DFT results

C8H16Ag2N8Pt in #2; r2SCAN+rVV10; convex hull distance ΔE_hull 204 meV per atom; cohesive energy 4.32 eV atom⁻¹; calculated density 2.94 g/cm³; heat of formation with spin-orbit effects included -0.031 eV atom⁻¹
La6Sb4O12Te3 in #227; r²SCAN; convex hull distance ΔE_hull 0.0 meV per atom; cohesive energy 5.61 eV atom⁻¹; calculated density 6.47 g/cm³; heat of formation with spin-orbit effects included -2.615 eV atom⁻¹